First-principles data

Li3CoMnO5 (C2/m, #12)
functional: harmonic phonons (r2SCAN+U, with PBEsol+U's Born charges)
lowest optical phonon frequency at Γ from r2SCAN+U (negative if imaginary): 195 cm-1
highest zone-centre mode frequency from r²SCAN+U, neglecting LO–TO splitting: 667 cm-1
minimum phonon frequency over cell-doubling q-points calculated with r2SCAN+U (negative values indicate imaginary modes): 90 cm-1
r2SCAN+U most negative phonon frequency (0 if no imaginary modes): 0 cm-1
maximum phonon frequency ω_max calculated with r²SCAN+U: 716 cm-1
r²SCAN+U mean phonon frequency ⟨ω⟩: 423 cm-1